{"formula": "CdAg2SiSe4", "sg": "I-42m, tetragonal", "case": "hole carriers", "xc": "r2SCAN + spin-orbit coupling", "remark": "The undoped crystal's own electrons and holes change the coefficient by 10 μV/K or more up to 10¹⁹ per cm³ at 900 K, and the second set's often at heavier doping and lower temperature too. Those values hang on the gap, and on giving electrons and holes the same relaxation time. r2SCAN usually makes a gap too narrow. HSE06 gives these bands a gap of 1.40 eV", "S at carrier concentration 1e+18 cm⁻³ and T = 600 K [uV/K]": 678, "S at carrier concentration 1e+19 cm⁻³ and T = 600 K [uV/K]": 482, "S at carrier concentration 1e+20 cm⁻³ and T = 600 K [uV/K]": 287, "S at carrier concentration 1e+21 cm⁻³ and T = 600 K [uV/K]": 120}